* Co$_5$RuMo$_2$ (Amm2): r²SCAN (remark: doubtful: a missing or small moment may come from starting with too little spin, or none) cell volume (Z = 2) 187.5 Å³, volume per atom 11.72 Å³